{"compound": "Y(0001) on LaAlO3(10−10) (rhombohedral perovskite structure)", "method": "r2SCAN+rVV10", "remark": "this method failed its lab check", "reversible work per unit area to separate the interface into two free surfaces [J/m2]": 1.76, "metal–substrate work of adhesion W_a (not exceeding 2σ_metal) [J/m2]": 1.76, "θ_c [°]": 63}
{"compound": "LaCu5Au7", "space_group": "Imm2, no. 44", "method": "r2SCAN", "CIELAB lightness L*": 82, "CIE 1976 a* coordinate": 4, "b* coordinate in CIELAB colour space": 8, "CIE 1976 a,b chroma": 9}
{"compound": "CsCaSb", "space_group": "P4/nmm", "method": "r2SCAN+rVV10 shifted to the HSE06 gap", "ordinary index n_o at 589 nm (E ⊥ c)": 2.81, "refractive index n_c at 589 nm": 2.85}
{"compound": "beta-RbSmMo2O8", "system": "Sm monovacancy, at the chemical potential limit most favorable to the defect", "method": "r2SCAN with HSE06 band edges", "remark": "further charges may be stable", "defect formation energy at the valence band maximum (q = +1) [eV]": 4.12, "defect formation energy at the valence band maximum (q = 0) [eV]": 5.12, "defect formation energy at the valence band maximum (q = -1) [eV]": 7.36, "defect formation energy at the valence band maximum (q = -2) [eV]": 9.81, "defect formation energy at the valence band maximum (q = -3) [eV]": 12.30}
{"compound": "BaCa2Pt2", "space_group": "Cmc21", "method": "r2SCAN", "Fermi-level density of states g(E_F) in the presence of SOC [per eV per atom]": 0.31}
{"compound": "SrAgScTe3", "space_group": "P2_1/m, no. 11", "method": "r2SCAN+rVV10", "second-order elastic constant C11 [GPa]": 48.0, "second-order elastic constant C12 [GPa]": 24.4, "second-order elastic constant C13 [GPa]": 37.2, "second-order elastic constant C22 [GPa]": 86.7, "second-order elastic constant C23 [GPa]": 31.6, "second-order elastic constant C33 [GPa]": 64.2}
{"compound": "La3Ir4Si4", "space_group": "Immm, no. 71", "method": "r2SCAN", "La 5d partial density of states at the Fermi level per eV per La atom": 0.57, "La 4f partial density of states at the Fermi level per eV per La atom": 0.087, "Ir 5d partial density of states at the Fermi level per eV per Ir atom": 0.36, "Si 3p partial density of states at the Fermi level per eV per Si atom": 0.39}
{"compound": "AgCuIn2Sn2S8", "space_group": "Imm2, no. 44", "system": "T = 300 K", "method": "r2SCAN", "phonon frequency at which cumulative κ_lat reaches 50% of the total [1/cm]": 32, "phonon frequency at which cumulative κ_lat reaches 90% of the total [1/cm]": 136}
{"compound": "Tl3Bi2NpSe6", "space_group": "C2/m, no. 12", "method": "HSE06", "theoretical smallest direct gap [eV]": 1.21}
{"compound": "CsRb2Bi2Br9", "space_group": "P-3m1, no. 164", "method": "r2SCAN shifted to the HSE06 gap + SOC", "theoretical excess of the optical onset over the energy gap [eV]": 0.17, "absorption threshold for vertical transitions at α = 10 μm⁻¹ [eV]": 2.61, "direct absorption coefficient at 589 nm [per μm]": 0.00, "ideal solar cell efficiency for a 0.5 μm thick absorber with direct absorption only [%]": 13.4}
{"compound": "Ag2Cr2O7", "space_group": "P-1", "method": "HSE06", "remark": "relaxed again to an a axis 26% longer than its try's", "maximum phonon frequency ω_max at Γ (HSE06, no NAC) [1/cm]": 1009, "maximum IR mode intensity calculated with HSE06 [km/mol per formula unit]": 3352, "total IR intensity per unit volume (HSE06) [km/mol per Å³]": 39.98, "HSE06-calculated ratio of the strongest infrared line's strength to the summed strength of all lines [%]": 46, "wavenumber of the most intense infrared band calculated with HSE06 [1/cm]": 825}
{"compound": "Sc2Sb", "space_group": "P4/nmm, no. 129", "method": "r2SCAN", "electronic density of states at the Fermi level N(E_F) [per eV per atom]": 0.62}
{"compound": "KDP-type NH6AsO4", "method": "HSE06", "net magnetization [μ_B/atom]": 0.00}
{"compound": "Ni4RhCu4", "space_group": "I4/mmm, no. 139", "method": "r2SCAN", "Ni 3d partial density of states at the Fermi level per eV per Ni atom": 1.35, "Rh 4d partial density of states at the Fermi level per eV per Rh atom": 1.61, "Cu 3d partial density of states at the Fermi level per eV per Cu atom": 0.22}
{"compound": "CrSi2 (10-10) on PbS (100)", "method": "r2SCAN+rVV10", "shortest nearest-neighbor distance across the interface [Å]": 2.24}
{"compound": "PdSO4", "space_group": "C2/c, no. 15", "system": "electron carriers", "method": "r2SCAN + SOC", "remark": "The undoped crystal's own electrons and holes change the coefficient by 10 μV/K or more up to 10¹⁸ per cm³ at 900 K, and the second set's often at heavier doping and lower temperature too. Those values hang on the gap, and on giving electrons and holes the same relaxation time. r2SCAN usually makes a gap too narrow. HSE06 gives these bands a gap of 3.15 eV", "Seebeck coefficient S at T = 300 K and doping concentration 1e+18 cm⁻³ [uV/K]": -673, "Seebeck coefficient S at T = 300 K and doping concentration 1e+19 cm⁻³ [uV/K]": -475, "Seebeck coefficient S at T = 300 K and doping concentration 1e+20 cm⁻³ [uV/K]": -280, "Seebeck coefficient S at T = 300 K and doping concentration 1e+21 cm⁻³ [uV/K]": -105}
{"compound": "Ba2SiAs3", "space_group": "Cmce", "method": "r2SCAN+rVV10", "mean atomic volume [Å³/atom]": 29.6}
{"compound": "Sr2ZnTeO6", "space_group": "C2/m, no. 12", "system": "(001) facet, terminated by half a layer of Zn over O, from the bulk band edges", "method": "HSE06", "surface ionization energy [eV]": 6.06}
{"compound": "TiIrP", "space_group": "Pnma, no. 62", "method": "r2SCAN", "CIELAB lightness L*": 78, "CIE 1976 a* coordinate": 0.00, "b* coordinate in CIELAB colour space": 3, "CIE 1976 a,b chroma": 3}
{"compound": "Cs2NaVO4", "space_group": "P2_1/m, no. 11", "system": "holes", "method": "r2SCAN + SOC", "remark": "The holes are so heavy that they may hop rather than move in bands, which the calculation assumes", "Seebeck coefficient S at T = 600 K and doping concentration 1e+18 cm⁻³ [uV/K]": 870, "Seebeck coefficient S at T = 600 K and doping concentration 1e+19 cm⁻³ [uV/K]": 672, "Seebeck coefficient S at T = 600 K and doping concentration 1e+20 cm⁻³ [uV/K]": 473, "Seebeck coefficient S at T = 600 K and doping concentration 1e+21 cm⁻³ [uV/K]": 275}
{"compound": "CaLa2AlN", "space_group": "P4/mmm", "method": "r2SCAN+rVV10", "electronic density of states at the Fermi level N(E_F) [per eV per atom]": 0.34}
{"compound": "TaTi2C", "space_group": "Cmmm, no. 65", "method": "r2SCAN", "spectral reflectance at 589 nm [%]": 51.55, "real part of the complex refractive index at 589 nm": 3.162, "real part of the complex refractive index at 193 nm": 1.625, "optical constant k at λ = 193 nm": 2.237}
{"compound": "VNi", "space_group": "Cmmm, no. 65", "method": "PBEsol", "density of states within about 0.2 eV of the Fermi energy [states/eV per atom]": 1.244, "avg. Fermi velocity v_F [10⁵ m/s]": 2.309}
{"compound": "tetragonal Sr2NiWO6", "system": "(001) facet, terminated by half a layer of Sr2O2 over NiWO4", "method": "r2SCAN+U", "unoccupied surface-state position below the conduction band edge [eV]": 0.71, "tensile surface stress τ averaged over in-plane directions [N/m]": 0.8}
{"compound": "CrRh4CuGa2", "space_group": "P4/mmm, no. 123", "method": "r2SCAN", "intraband plasma frequency [eV]": 2.99, "rms Fermi velocity ⟨v_F²⟩^(1/2) [×10⁵ m/s]": 3.53, "ρ_0 × λ [×10⁻¹⁶ Ω m²]": 21.2, "minimum plasma frequency [eV]": 2.99, "highest plasma frequency ω_p in any direction [eV]": 3.00, "resistivity scaling figure of merit ρλ for the best axis [×10⁻¹⁶ Ω m²]": 19.7}
{"compound": "ordered Ta0.5Nb0.5S2", "space_group": "R3m, no. 160", "method": "HSE06+D3(BJ)", "heat of formation [eV per atom]": -1.26}
{"compound": "DyMoO4Cl", "space_group": "C2/m", "system": "F on O's site, site 8j at 0.2 0.31 0.15", "method": "HSE06", "remark": "4f levels left out", "(1+/0) defect level above the top of the valence band [eV]": 2.49, "(1+/0) defect level below the bottom of the conduction band [eV]": 1.31}
{"compound": "Mo2Ru3Ni", "space_group": "P3m1, no. 156", "method": "PET-OMat-S (machine-learned potential)", "heat of formation [eV per atom]": 0.09}
{"compound": "TeAsCl", "space_group": "P3m1, no. 156", "method": "PET-MAD-S 1.6+D3(BJ) (machine-learned potential)", "lowest q = 0 optical phonon frequency ν_opt (minus sign if imaginary) [1/cm]": 83.09}
{"compound": "NbSe2 (0001) on Mg3P2 (110)", "method": "r2SCAN+rVV10", "shortest nearest-neighbor distance across the interface [Å]": 2.33, "interface dipole [eV]": 1.27}
{"compound": "Ba3ZnMo2O9", "space_group": "C2, no. 5", "method": "r2SCAN+U", "ΔE_hull [meV per atom]": 14, "density [g/cm3]": 6.66}
{"compound": "Na3AcBi2S6", "space_group": "C2/m", "method": "HSE06", "theoretical smallest direct gap [eV]": 3.18, "bandgap calculated with spin–orbit coupling (SOC) [eV]": 2.31, "theoretical min. direct gap (incl. SOC) [eV]": 2.44}